DFT results

Within DFT (r2SCAN), orthorhombic LaFe10Si2 (Immm) is found to have a cell volume (26 atoms) of 348.9 Å³ and a volume per atom of 13.42 Å³. monoclinic Cd5Pb3S7Te (Cm) was studied in DFT (PBEsol), where its volume of the conventional unit cell (Z = 2) equals 869.9 Å³ and its volume per atom equals 27.18 Å³. monoclinic ZnCdO4 (P21/c) was studied in WC, where its cell volume equals 131.7 Å³, its number of formula units Z equals 2 and its volume per atom equals 10.97 Å³. Within DFT (r2SCAN), ScZr2Al3 (Imma) is found to have a volume of the conventional unit cell of 461.5 Å³ and a number of formula units Z of 4. monoclinic NiAl2TeO6 (C2/c) was studied in r2SCAN+U, where its unit cell volume equals 456.8 Å³ and its number of atoms in the cell equals 40. Within r2SCAN+rVV10, cubic Cs2Po (Fm-3m) is found to have a conventional cell volume of 738.5 Å³ and a number of atoms in the cell of 12. Within DFT (r2SCAN), L12 TaRh3 is found to have a cell volume (Z = 1) of 58.45 Å³. inverse spinel Fe2TiO4 (Imma) was studied in AM05, where its cell volume (28 atoms) equals 290.1 Å³. hexagonal NdCoAuSi3 (P-6m2) was studied in MACE-MPA-0 (machine-learned potential) (remark: not the ground state), where its volume of the conventional unit cell (Z = 1) equals 99.98 Å³. Within MACE-MPA-0 (machine-learned potential), monoclinic Ag2MgSiS3Se (Cm) is found to have a conventional cell volume of 371.7 Å³ and a number of formula units Z of 2. tetragonal FeB (I41/amd) was studied in DFT (r2SCAN), where its unit cell volume equals 130.6 Å³, its number of formula units Z equals 8 and its volume per atom equals 8.160 Å³. Within TM, Mg2TiSiN4 (Pm) is found to have a cell volume V (8 atoms) of 91.80 Å³ and a volume per atom of 11.48 Å³.